Simulation summary

[DFT-LDA] C3Ge2Si2Sn3 in Cm (remark: doubtful): excess enthalpy over a mechanical mixture of Cm Sn3Si4C3 and Cm Sn3Ge4C3 = 18.24 meV atom⁻¹